DFT results

Formula & Space group & System & Method & Wavenumber of the lowest-lying optical phonon at the Brillouin zone centre (negative if imaginary) [cm-1] \\
\hline
Al$_{3}$In$_{2}$P$_{3}$Sb$_{2}$ & #160 & on the lattice of Ga2Al3P3Sb2 & PBEsol & 14.14 \\